Calculated properties

Within r²SCAN+U+rVV10, FeSO4 in Pnma is found to have a cell volume V of 281.3 Å³ and a number of formula units Z of 4.
ZnIn3AsSe4 in P1 was studied in PBEsol+D3, where its cell volume V equals 237.0 Å³ and its number of formula units Z equals 1.